DFT results

According to r²SCAN+U, monoclinic NpSrK2O4 (P2/m) has an average Bader volume per K atom of 19.7 Å^3, an average Bader volume per Sr atom of 16.9 Å^3, an average Bader volume per Np atom of 17.3 Å^3 and an average Bader volume per O atom of 16.8 Å^3.